Computed values

| Formula | Space group | Functional | Remark | Result |
|---|---|---|---|---|
| MnWSiS6 | P21/m | r2SCAN+rVV10 | - | unit-cell volume 710.3 Å³; number of atoms in the cell 36; volume per atom 19.73 Å³ |
| NiAs-type PtPb | - | LAK | - | conventional cell volume 98.56 Å³; number of atoms in the cell 4; volume per atom 24.64 Å³ |
| PtTeSe | No. 164 | optB86b-vdW | - | volume of the unit cell (6 atoms) 136.9 Å³ |
| In<sub>6</sub>CP<sub>2</sub> | No. 2 | DFT (r2SCAN) | - | conventional cell volume 194.7 Å³; number of formula units Z 1; volume per atom 21.63 Å³ |
| CuAgCdSnSSe<sub>3</sub> | No. 1 | DFT (PBEsol) | - | conventional cell volume 197.0 Å³; number of formula units Z 1 |
| Y3ZrO6 | R-3 | r2SCAN+rVV10 | - | cell volume (hexagonal axes, Z = 6) 863.4 Å³ |
| Li<sub>6</sub>TiSi | No. 63 | DFT (r2SCAN) | - | unit cell volume 1697 Å³; number of atoms in the cell 96 |
| In<sub>4</sub>S | No. 87 | r2SCAN+rVV10 | - | unit cell volume 242.3 Å³; number of formula units Z 2 |
| BaAuO<sub>2</sub> | No. 12 | PBEsol+D3 | - | volume of the conventional unit cell (Z = 4) 280.3 Å³ |
| Tb<sub>2</sub>CI<sub>2</sub> | No. 164 | optB86b-vdW | - | volume of the conventional unit cell 134.8 Å³; number of formula units Z 1 |
| Pb4CdS5 | R-3m | DFT (LDA) | - | unit cell volume (hexagonal axes, 30 atoms) 703.9 Å³ |
| CoNiAl<sub>3</sub> | No. 116 | DFT (r2SCAN) | - | unit-cell volume (20 atoms) 261.4 Å³ |
| Sr<sub>2</sub>UNiO<sub>6</sub> | No. 225 | PET-OMat-S (machine-learned potential) | - | unit cell volume 564.2 Å³; number of atoms in the cell 40 |
| FeIr3Ni3Ge | P4mm | MACE-MPA-0 (machine-learned potential) | not the ground state | unit-cell volume 103.7 Å³; number of formula units Z 1 |
| NiTe<sub>2</sub> | No. 58 | r2SCAN+rVV10 | - | unit cell volume 134.5 Å³; number of formula units Z 2 |
| K<sub>2</sub>PdAs<sub>2</sub> | No. 63 | DFT (r2SCAN) | - | volume of the conventional unit cell (20 atoms) 586.8 Å³ |
| Sc3HgC | Pm-3m | DFT (r2SCAN) | - | unit-cell volume (Z = 1) 92.25 Å³ |
| CuSnBi | P63mc | PET-OMAD-S (machine-learned potential) | - | cell volume (6 atoms) 143.2 Å³ |
| Mg2Mn3ReO8 | C2/m | DFT (r2SCAN) | - | cell volume V 315.0 Å³; number of formula units Z 2 |
| Sr<sub>2</sub>Co<sub>6</sub>As<sub>5</sub> | No. 139 | DFT (PBE) | - | unit cell volume (Z = 2) 443.3 Å³; volume per atom 17.05 Å³ |
| Fe<sub>2</sub>NiIr<sub>3</sub> | No. 65 | DFT (r2SCAN) | - | cell volume (24 atoms) 313.0 Å³; volume per atom 13.04 Å³ |
| TaTiWC<sub>3</sub> | No. 107 | PET-OMat-S (machine-learned potential) | - | cell volume V (Z = 2) 128.0 Å³ |
| Ag3Al | P-6m2 | DFT (r2SCAN) | - | volume of the unit cell (4 atoms) 67.01 Å³ |
| CaCdAsI | No. 25 | PBE+SOC | - | volume of the conventional unit cell 158.3 Å³; number of atoms in the cell 4 |